DFT results

orthorhombic CrV2Si (Ama2, no. 40) | r2SCAN | nearest neighbours (V–Cr) 2.30 Å | nearest neighbours (V–V) 2.30 Å | nearest neighbours (Cr–Si) 2.57 Å